LiRh4AlGe2 (space group R-3m) by PBEsol, harmonic → top-to-bottom frequency ratio of the lowest-lying gap in the PBEsol phonon spectrum (1 when there is no gap) 1.37, zero-point vibrational energy calculated with PBEsol 39.8 meV atom⁻¹, vibrational contribution to the entropy at T = 298 K from DFT-PBEsol 227.2 J/(mol K)
BeCN2 (space group I-4m2) by PBEsol, harmonic → top-to-bottom frequency ratio of the lowest-lying gap in the PBEsol phonon spectrum (1 when there is no gap) 1.11, zero-point vibrational energy calculated with PBEsol 128.8 meV atom⁻¹, vibrational contribution to the entropy at T = 298 K from DFT-PBEsol 40.8 J/(mol K), PBEsol harmonic phonon heat capacity C_V at 298 K 54.0 J/(mol K)
scandium antimonide (ScSb) (space group P63/mmc), element: Sc by PBEsol, harmonic → top-to-bottom frequency ratio of the lowest-lying gap in the PBEsol phonon spectrum (1 when there is no gap) 1.2, zero-point vibrational energy calculated with PBEsol 28.5 meV atom⁻¹, vibrational contribution to the entropy at T = 298 K from DFT-PBEsol 70.8 J/(mol K), average Sc vibrational frequency (PBEsol) 190 cm^-1, Sc-sublattice mean force constant with the PBEsol functional 102 N/m, 1D u_rms (Sc, 0 K, PBEsol) 0.0475 Å
beryllium metaphosphate (BeP2O6) (space group C2) by PBEsol, harmonic → top-to-bottom frequency ratio of the lowest-lying gap in the PBEsol phonon spectrum (1 when there is no gap) 1.11, zero-point vibrational energy calculated with PBEsol 106.1 meV atom⁻¹, vibrational contribution to the entropy at T = 298 K from DFT-PBEsol 123.3 J/(mol K), PBEsol harmonic phonon heat capacity C_V at 298 K 130.5 J/(mol K)
Ba4SbAsO (space group I4mm), element: Ba by PBEsol, harmonic → top-to-bottom frequency ratio of the lowest-lying gap in the PBEsol phonon spectrum (1 when there is no gap) 1.35, zero-point vibrational energy calculated with PBEsol 20.1 meV atom⁻¹, vibrational contribution to the entropy at T = 298 K from DFT-PBEsol 329.0 J/(mol K), PBEsol harmonic phonon heat capacity C_V at 298 K 168.7 J/(mol K), average Ba vibrational frequency (PBEsol) 76 cm^-1, 1D u_rms (Ba, 298 K, PBEsol) 0.143 Å
Tl2MgSnTe4 (space group I-42m), element: Tl by PBEsol, harmonic → top-to-bottom frequency ratio of the lowest-lying gap in the PBEsol phonon spectrum (1 when there is no gap) 1.09, zero-point vibrational energy calculated with PBEsol 17.0 meV atom⁻¹, vibrational contribution to the entropy at T = 298 K from DFT-PBEsol 416.8 J/(mol K), average Tl vibrational frequency (PBEsol) 38 cm^-1, Tl-sublattice mean force constant with the PBEsol functional 20 N/m, 1D u_rms (Tl, 0 K, PBEsol) 0.0503 Å
Zr2BN (space group Cmcm) by PBEsol, harmonic → top-to-bottom frequency ratio of the lowest-lying gap in the PBEsol phonon spectrum (1 when there is no gap) 1.55, zero-point vibrational energy calculated with PBEsol 68.0 meV atom⁻¹, vibrational contribution to the entropy at T = 298 K from DFT-PBEsol 71.2 J/(mol K), PBEsol harmonic phonon heat capacity C_V at 298 K 75.6 J/(mol K)
Nb2Sn (space group Pnma), element: Sn by PBEsol, harmonic → top-to-bottom frequency ratio of the lowest-lying gap in the PBEsol phonon spectrum (1 when there is no gap) 1, zero-point vibrational energy calculated with PBEsol 30.4 meV atom⁻¹, vibrational contribution to the entropy at T = 298 K from DFT-PBEsol 98.4 J/(mol K), average Sn vibrational frequency (PBEsol) 151 cm^-1, Sn-sublattice mean force constant with the PBEsol functional 176 N/m, 1D u_rms (Sn, 0 K, PBEsol) 0.0329 Å
Ra2SrBr6 (space group Immm) by PBEsol, harmonic → top-to-bottom frequency ratio of the lowest-lying gap in the PBEsol phonon spectrum (1 when there is no gap) 1, zero-point vibrational energy calculated with PBEsol 15.2 meV atom⁻¹, vibrational contribution to the entropy at T = 298 K from DFT-PBEsol 452.7 J/(mol K)
Na5CuO2Te (space group P4/mmm), element: Na by PBEsol, harmonic → top-to-bottom frequency ratio of the lowest-lying gap in the PBEsol phonon spectrum (1 when there is no gap) 1.81, zero-point vibrational energy calculated with PBEsol 37.2 meV atom⁻¹, vibrational contribution to the entropy at T = 298 K from DFT-PBEsol 286.2 J/(mol K), PBEsol harmonic phonon heat capacity C_V at 298 K 203.4 J/(mol K), average Na vibrational frequency (PBEsol) 167 cm^-1, 1D u_rms (Na, 298 K, PBEsol) 0.138 Å
PbCdS2 (space group R-3m) by PBEsol, harmonic → top-to-bottom frequency ratio of the lowest-lying gap in the PBEsol phonon spectrum (1 when there is no gap) 1, zero-point vibrational energy calculated with PBEsol 23.6 meV atom⁻¹, vibrational contribution to the entropy at T = 298 K from DFT-PBEsol 166.0 J/(mol K)
RaSn2P2 (space group P42mc), element: Ra by PBEsol, harmonic → top-to-bottom frequency ratio of the lowest-lying gap in the PBEsol phonon spectrum (1 when there is no gap) 1.11, zero-point vibrational energy calculated with PBEsol 27.2 meV atom⁻¹, vibrational contribution to the entropy at T = 298 K from DFT-PBEsol 207.0 J/(mol K), average Ra vibrational frequency (PBEsol) 46 cm^-1, Ra-sublattice mean force constant with the PBEsol functional 34 N/m, 1D u_rms (Ra, 0 K, PBEsol) 0.0434 Å